Simulation summary

Ca4AgBi (space group C2/c); HSE06; computed band gap 0.00 eV
KMoO2(AsO4) (space group Pnma); r2SCAN; electron effective mass along b 1.4 m_0; electron effective mass along a 6.2 m_0; me* along c 7.2 m_0
Zn3Pb5S8 (space group Pm); revPBE0; computed band gap 2.37 eV
YSc3Al2N6 (space group P2/m); PBEsol; bulk elastic modulus 208 GPa
trigonal SnSe2(0001) on cubic OsSi(100); r²SCAN+rVV10; work of separation 1.41 J/m²; shortest film–substrate distance 2.41 Å; interface dipole 0.54 eV
Ti6C4Bi (space group Cmcm); r2SCAN; bare intraband plasma frequency ħω_p 2.60 eV; smallest principal value of unscreened ħω_p 2.04 eV; position of the lowest plasmon resonance 20.30 eV; solar absorptance of an opaque sample 49 %; luminous transmittance of a 10 nm thick film 26 %; spectral extent of optical hyperbolicity 0.00 eV
pyrochlore La2Zr2O7, zirconium vacancy defect; HSE06; ε(4+/3+) − Ev 0.77 eV; Ec − ε(4+/3+) 4.83 eV; ε(3+/+) − Ev 1.50 eV; Ec − ε(3+/+) 4.10 eV
CaLaIrZn (space group Amm2); HSE06; N(E) within ~0.2 eV of EF 0.521 states/eV per atom; mean magnitude of the group velocity on the Fermi surface 4.136 10⁵ m/s; Voigt–Reuss–Hill shear modulus 25.13 GPa; Young's modulus E in the Hill approximation 65.82 GPa; Poisson's ratio (Hill) 0.310; longitudinal sound velocity vl (polycrystalline) 3.540 km/s
Y2Ir4InSi3 (space group P-4m2); r2SCAN; Drude plasma frequency 3.92 eV; RMS Fermi velocity 4.34 ×10⁵ m/s; ρ0 × λ 15.0 ×10⁻¹⁶ Ω m²; minimum plasma energy ħω_p 3.20 eV; max. plasma freq. 4.23 eV; resistivity–mean free path product along the best axis 13.5 ×10⁻¹⁶ Ω m²
wurtz-stannite Cu2MgSiS4; r2SCAN; Raman shift of the strongest line 387 cm^-1; area % of the strongest Raman peak 34; scattering efficiency of the strongest Raman-active phonon 1100 ×10⁻⁹ per cm per sr; total Raman scattering efficiency 3200 ×10⁻⁹ per cm per sr; Tr(ε∞)/3 6.02
Sc3Mg2Al (space group P4/mmm); r2SCAN; 400–700 nm absorption cross section per volume of a sphere in water in the small-particle limit 21 μm²/μm³; 700–1350 nm absorption cross section per volume of a sphere in water in the small-particle limit 5.1 μm²/μm³
SnVO(PO4) (space group P-1); r²SCAN+U and HSE06; low-frequency dielectric constant 21.9
AcUZrS6 (space group P-31c); r²SCAN+rVV10; E_hull 92 meV atom⁻¹; energy of cohesion 5.68 eV per atom; volumetric mass density 5.10 g/cm3; formation energy with SOC -1.881 eV per atom
Li3CeTe3 (space group R-3); r²SCAN+rVV10 shifted to the HSE06 gap; refractive index extrapolated to infinite wavelength 2.21; high-frequency relative permittivity 4.87; real part of the complex refractive index at 589 nm 2.30; double refraction at long wavelengths 0.014; birefringence value (Δn) at λ = 589 nm 0.015; Vd 18
ZnInGaO4 (space group R3m), bismuth substitutional on gallium; HSE06 (remark: further charges may be stable); ZPL of the conduction-band-to-defect transition (initial charge state +1) 1.57 eV; relaxation energy E_rel (electron capture, initial charge +1) 0.80 eV; mean energy of the phonons coupled to electron capture by a center of charge +1 72 meV; Huang–Rhys factor (lower bound) for electron capture in the +1 charge state 11.2; classical activation energy for non-radiative electron capture by a centre of charge +1 0.19 eV; peak photon energy emitted if electron capture by the +1 charge state is radiative 0.78 eV
PoBiBr (space group P3m1), [11-20] axis strained uniaxially by +3%; rev-vdW-DF2; median optical transition energy 2.758 eV
Sc0.5Y0.5AlO3 (space group Pnma), random alloy; HSE06; computed band gap 6.59 eV
NdAlO3 (space group R-3c); r2SCAN; highest polar LO phonon frequency 751 cm^-1
tetragonal Ca2ZnN2(001)/rhombohedral MgTiO3(0001) heterojunction, lattice match 2; r²SCAN+rVV10 with HSE06 band edges; valence band offset (film relative to the substrate) 4.23 eV; conduction band offset (film relative to the substrate) 0.559 eV
YLaSi2 (space group Amm2), in the unit cell of CaLaSi2; HSE12; computed band gap 0.00 eV
Zr3Au (space group P4/mmm), (110)-oriented surface, 6.8 Å slab; PBEsol; N(E) within ~0.2 eV of EF 1.493 states/eV per atom
CeSnOSe2 (space group P4/nmm); r²SCAN+rVV10; E_hull 0.0 meV atom⁻¹; energy of cohesion 5.15 eV per atom; volumetric mass density 6.40 g/cm3; formation energy with SOC -1.943 eV per atom
La2Ni3SnGe4 (space group P-4m2); r2SCAN; Re εr at 633 nm wavelength 1.2; Im(ε) at 633 nm 20
Ca6SnO8 (space group Fm-3m); r²SCANh; volume per atom 14.3 Å^3/atom